Calculated properties

Formula & Space group & Case & Functional & Result \\
\hline
PbHgSTe & P4/mmm, No. 123 & - & PET-OMAD-S (machine-learned potential) & isotropic shear modulus μ (Hill approximation) 19.29 GPa; Young's modulus (Voigt–Reuss–Hill average) 51.34 GPa; ν$_{H}$ 0.331; v$_{L}$ (polycrystal) 2.953 km/s; v$_{t}$ (polycrystal) 1.485 km/s; elastic-constant Debye temperature T$_{D}$ 165.4 K \\
TaWMoAs$_{3}$ & P3m1, No. 156 & in the unit cell of TaWMoP$_{3}$ & PBEsol & ρλ along the c-axis 10.89 10⁻¹⁶ Ω m² \\